Computed values

| Formula | Space group | Case | Theory | Result |
|---|---|---|---|---|
| Zn2Ge2P2SbAs | P1 | (001) biaxial strain, ε = +2.4% | DFT-HSE06 | lowest optical phonon at the zone centre (negative if imaginary) 76.41 cm⁻¹ |
| BeCd2ZnTe4 | R3m | - | DFT-PBEsol | lowest optical phonon at the zone centre (negative if imaginary) 24.42 cm⁻¹ |
| Sr4Zn | I4/m | - | DFT-PBEsol | lowest optical phonon at the zone centre (negative if imaginary) 50.59 cm⁻¹ |
| Ag2CuSbS4 | I-4 | - | DFT-PBEsol | lowest optical phonon at the zone centre (negative if imaginary) 28.18 cm⁻¹; mean lattice thermal conductivity at 300 K 0.806 W/(m K); lattice thermal conductivity across the c axis at 300 K 0.838 W/(m K); lattice thermal conductivity along the c axis at 300 K 0.743 W/(m K); mean lattice thermal conductivity at 300 K with a single isotope of each element 0.807 W/(m K) |
| HfTaN | Pmn21 | - | MACE-MPA-0 (machine-learned potential) | lowest optical phonon at the zone centre (negative if imaginary) 51.70 cm⁻¹ |
| BaAg2IrF8 | P2/m | - | SevenNet-0 (machine-learned potential) | lowest optical phonon at the zone centre (negative if imaginary) 34.10 cm⁻¹ |
| SrEu4Mg | P4/mmm | - | DFT-PBEsol | lowest optical phonon at the zone centre (negative if imaginary) 39.31 cm⁻¹ |
| ZrSn2Se6 | R-3 | keeping the TiSn2Se6 lattice | rVV10 | lowest optical phonon at the zone centre (negative if imaginary) 11.38 cm⁻¹ |
| YFe2Ga2C | P4/mmm | (001) biaxial strain, ε = +3% | DFT-r2SCAN | lowest optical phonon at the zone centre (negative if imaginary) 133.3 cm⁻¹ |
| Ti2NiAu | P4mm | - | SevenNet-0 (machine-learned potential) | lowest optical phonon at the zone centre (negative if imaginary) 88.91 cm⁻¹ |
| Mo2RhPt | Pmmm | - | BEEF-vdW | lowest optical phonon at the zone centre (negative if imaginary) 107.2 cm⁻¹ |
| InGa5As6 | P3m1 | - | GFN1-xTB (tight binding) | lowest optical phonon at the zone centre (negative if imaginary) 23.36 cm⁻¹ |
| SbF3 | Ama2 | at a pressure of 1 GPa | HSE06+D3 | lowest optical phonon at the zone centre (negative if imaginary) 74.05 cm⁻¹ |